Task: estimate the DD-r2SCANH+SOC result for Sc2Se3 (R-3).
Answer: calculated E$_g$ (direct) 2.060 eV
Measurements on Sc2Se3 (Fddd) find a band gap of 2.13 eV.